Simulation summary

Pm-3m SrMg(100) on top of I-4 Cu2ZnSnSe4(100) / r²SCAN+rVV10 with HSE06 band edges (remark: this method failed a lab check: a barrier's change between two metals on one substrate) / n-type SBH: 0.18 eV / p-type SBH: 0.58 eV
Cu1 K1 La2 S4 in #63 / r²SCAN+rVV10 shifted to the HSE06 gap / refractive index in the long-wavelength limit: 2.35 / high-frequency relative permittivity: 5.51 / index of refraction n for 589 nm light: 2.52 / long-wavelength birefringence: 0.134 / refractive-index anisotropy at 589 nm: 0.160 / absorption threshold for vertical transitions at α = 1 μm⁻¹: 3.06 eV
Ba2Pd5In3 in Ibam / r²SCAN / d_NN(Pd–In): 2.67 Å / d_NN(Ba–Pd): 3.36 Å
Cr6 P4 U1 in #187 / r²SCAN / ħω_p: 1.39 eV / rms electron group velocity at E_F: 1.64 ×10⁵ m/s / ρλ: 45.9 ×10⁻¹⁶ Ω m² / ħω_p,min: 0.98 eV / Drude plasma energy (maximum over directions): 1.98 eV / ρλ product along the best axis: 26.5 ×10⁻¹⁶ Ω m²
As16 S17 in #1 / diffusion Monte Carlo on cohesion (with LDA's fixed nodes) / diffusion Monte Carlo cohesive energy: 2.97 eV/atom
Hf1 O1 Ti1 in #10, superlattice period 1 + 1 / SevenNet-0 (machine-learned potential) / formation energy: -1.89 eV/atom
beta-Ga2O3 in #12, C on the O site paired with S on the O site / HSE06 (remark: C_O–S_O(+6) may not be converged; C_O–S_O(+4) may not be converged; the host may rearrange around C_O–S_O(+4); the host may rearrange around C_O–S_O(+6)) / ε(6+/4+) − E_v: 1.40 eV / E_c − ε(6+/4+): 2.78 eV
In1 Mo1 O6 Sb1 in #102 / r²SCAN / B/G: 2.35 / longitudinal sound velocity: 7.09 km s⁻¹ / transverse wave speed c_T: 3.70 km s⁻¹ / mean sound velocity v_m: 4.14 km s⁻¹ / Debye temperature: 538 K / minimum phonon thermal conductivity: 1.5 W/mK